{"formula": "melt-quenched amorphous O0.6Sr0.2Ti0.2", "case": "Cu_i, mean over sites", "xc": "DFT-HSE06", "remark": "this method missed its lab check; a learned potential made the glass", "vertical transition level (+3 → +2) relative to the valence band maximum [eV]": 2.01, "+3 → +2 charge transition level below the conduction band bottom, atoms fixed in the relaxed structure of charge state +3 [eV]": 2.79, "vertical transition level (+2 → +1) relative to the valence band maximum [eV]": 3.50, "+2 → +1 charge transition level below the conduction band bottom, atoms fixed in the relaxed structure of charge state +2 [eV]": 1.30, "vertical transition level (+1 → +2) relative to the valence band maximum [eV]": 0.50, "+1 → +2 charge transition level below the conduction band bottom, atoms fixed in the relaxed structure of charge state +1 [eV]": 4.31}
{"formula": "2H-MoS2", "sg": "P63/mmc", "case": "Cl on S's site next to interstitial H", "xc": "DFT-HSE06", "complex binding energy for Cl_S¹⁺ + H_i¹⁺ → (Cl_S–H_i)²⁺ (energy released on pairing) [eV]": -0.18, "complex binding energy for Cl_S⁰ + H_i⁰ → (Cl_S–H_i)⁰ (energy released on pairing) [eV]": 0.54, "complex binding energy for Cl_S⁰ + H_i¹⁻ → (Cl_S–H_i)¹⁻ (energy released on pairing) [eV]": 0.55}
{"formula": "S2Br2", "sg": "#41", "xc": "r²SCAN+rVV10", "average volume of sulfur atoms by Bader partitioning [Å^3]": 23.1, "average volume of bromine atoms by Bader partitioning [Å^3]": 34.0}
{"formula": "monoclinic HfO2", "sg": "P21/c", "case": "N on O's site, site 4e at 0.43 0.17 0.66", "xc": "DFT-HSE06", "ZPL energy for electron capture by the 0 charge state [eV]": 3.59, "lattice reorganization energy λ (e⁻ capture, initial q = 0) [eV]": 1.32, "average phonon energy for electron capture in charge state 0 [meV]": 50, "Huang–Rhys factor (lower bound) for electron capture in the 0 charge state": 26.4, "classical nonradiative multiphonon (NMP) barrier for electron capture in charge state 0 [eV]": 0.97, "vertical emission energy for radiative electron capture by the 0 state [eV]": 2.26}
{"formula": "manganese titanium technetium oxide (Mn4TiTc3O12)", "sg": "#161", "xc": "r²SCAN+U", "mass density [g/cm3]": 5.70, "decomposition energy ΔE_d (compound minus competing phases) [meV/atom]": 26}
{"formula": "SrZn2O3", "sg": "Immm", "case": "F on O's site, site 2c at 0.5 0.5 0", "xc": "r²SCAN with HSE06 band edges", "(1+/0) level relative to the valence band maximum [eV]": 2.97, "(1+/0) level's depth below the conduction band minimum [eV]": 0.01}
{"formula": "CsNiGe4As6Te18", "sg": "P-3m1", "xc": "r²SCAN+rVV10", "mass density [g/cm3]": 4.89, "decomposition energy ΔE_d (compound minus competing phases) [meV/atom]": 91, "cohesion energy [eV/atom]": 2.89, "DOS at the Fermi level [per eV per atom]": 0.25}
{"formula": "iron aluminum selenide (Fe2AlSe2)", "sg": "#139", "xc": "revTPSS", "heat of formation [eV/atom]": -0.02}
{"formula": "P63/mmc Ti2AlC(0001) on P63/mmc Ti3AlC2(0001)", "xc": "r²SCAN+rVV10", "work of separation [J/m²]": 4.70, "shortest interatomic distance across the interface [Å]": 2.86, "ΔΦ (Ti2AlC relative to Ti3AlC2) [eV]": 0.443}
{"formula": "CoNi5Zn4", "sg": "P4/mmm", "xc": "DFT-r2SCAN", "plasma frequency [eV]": 5.55, "rms electron group velocity at E_F [×10⁵ m/s]": 5.71, "electrical resistivity times electron MFP [×10⁻¹⁶ Ω m²]": 10.7, "smallest principal plasma frequency [eV]": 5.18, "max. plasma freq. [eV]": 6.20, "ρ_0λ along the best axis [×10⁻¹⁶ Ω m²]": 10.6}
{"formula": "cesium titanium iodide (Cs2TiI5)", "sg": "#107", "xc": "r²SCAN+U+rVV10", "antiferromagnetic-to-paramagnetic transition temperature [K]": 0.75, "mean-field ordering temperature [K]": 1.6, "Curie-Weiss temperature θ_CW [K]": -4.4, "bandwidth of the spin-wave dispersion [meV]": 1.6, "speed of the fastest magnons [km/s]": 1.2, "minimum magnon velocity v_min [km/s]": 0.27}
{"formula": "sodium silver carbide (NaAgC2)", "sg": "#123", "xc": "DFT-r2SCAN", "heat of formation [eV/atom]": 0.37}
{"formula": "intermetallic Fe2Co2Ni3Pt", "sg": "#69", "xc": "DFT-r2SCAN", "incompressibility [GPa]": 209}
{"formula": "AgCuInGaTe4", "sg": "I-4", "case": "N on Te's site, in the growth that favours it most", "xc": "r²SCAN+rVV10 with HSE06 band edges", "defect formation energy ΔH_D,q (q = 0, E_F = E_V) [eV]": 3.04, "defect formation energy ΔH_D,q (q = -1, E_F = E_V) [eV]": 3.07}
{"formula": "manganese titanium oxide (MnTi2O5)", "sg": "#63", "xc": "r²SCAN+U", "incompressibility [GPa]": 179}
{"formula": "copper titanium telluride (Cu4TiTe4)", "sg": "#121", "case": "n-type carriers", "xc": "r²SCAN with spin–orbit coupling", "remark": "The undoped crystal's own electrons and holes change the coefficient by 10 μV/K or more up to 10¹⁹ per cm³ at 900 K, and the second set's often at heavier doping and lower temperature too. Those values hang on the gap, and on giving electrons and holes the same relaxation time. r2SCAN usually makes a gap too narrow. HSE06 gives these bands a gap of 1.47 eV", "thermopower at 900 K for a doping level of 1e+18 cm⁻³ [μV/K]": -183, "thermopower at 900 K for a doping level of 1e+19 cm⁻³ [μV/K]": -542, "thermopower at 900 K for a doping level of 1e+20 cm⁻³ [μV/K]": -370, "thermopower at 900 K for a doping level of 1e+21 cm⁻³ [μV/K]": -190}
{"formula": "intermetallic Ti2MnRu", "sg": "#123", "xc": "DFT-r2SCAN", "magnetic moment [Bohr magnetons per atom]": 0.17}
{"formula": "sodium calcium aluminum phosphide (Na3Ca3AlP4)", "sg": "#186", "xc": "DFT-r2SCAN", "remark": "signs depend on the cell's orientation", "piezoelectric charge constant (d15) [pC/N]": 3.7, "piezoelectric charge constant (d31) [pC/N]": 3.5, "piezoelectric charge constant (d33) [pC/N]": -6.4}
{"formula": "SrPtSn2Si", "sg": "I4mm", "xc": "DFT-r2SCAN", "interband ε_2 at 3 eV": 17, "interband ε_2 at 5 eV": 6.0}
{"formula": "silver tin telluride (Ag2SnTe3)", "sg": "#36", "xc": "r²SCAN with spin–orbit coupling", "remark": "The undoped crystal's own electrons and holes change the coefficient by 10 μV/K or more up to 10¹⁸ per cm³ at 300 K, up to 10¹⁹ at 600 K and up to 10²⁰ at 900 K, and the second set's often at heavier doping and lower temperature too. Those values, of which some even have their sign reversed, hang on the gap, and on giving electrons and holes the same relaxation time. r2SCAN usually makes a gap too narrow. HSE06 gives these bands a gap of 0.38 eV", "intrinsic electrical conductivity divided by the relaxation time at 300 K [×10¹⁸ per Ω m s]": 0.15, "intrinsic electrical conductivity divided by the relaxation time at 600 K [×10¹⁸ per Ω m s]": 0.73, "intrinsic electrical conductivity divided by the relaxation time at 900 K [×10¹⁸ per Ω m s]": 1.9}
{"formula": "GeSe2O6", "sg": "#14", "xc": "DFT-r2SCAN", "splitting of the top two valence bands [eV]": 0.00}
{"formula": "chalcopyrite CdSiAs2", "sg": "#122", "case": "H_i, in the growth that favours it most", "xc": "r²SCAN with HSE06 band edges", "energy of defect formation with the Fermi level at the gap centre [eV]": 1.64}
{"formula": "cesium sodium erbium chloride (Cs2NaErCl6)", "sg": "#225", "case": "n-type carriers", "xc": "DFT-HSE06", "thermopower at 900 K for a doping level of 1e+18 cm⁻³ [μV/K]": -785, "thermopower at 900 K for a doping level of 1e+19 cm⁻³ [μV/K]": -586, "thermopower at 900 K for a doping level of 1e+20 cm⁻³ [μV/K]": -389, "thermopower at 900 K for a doping level of 1e+21 cm⁻³ [μV/K]": -198}
{"formula": "SnGeSi4", "sg": "#119", "case": "+2.4% shear strain between [110] and [001]", "xc": "DFT-PBEsol", "lowest Γ-point phonon frequency excluding acoustic modes (imaginary reported as negative) [cm-1]": 75.25}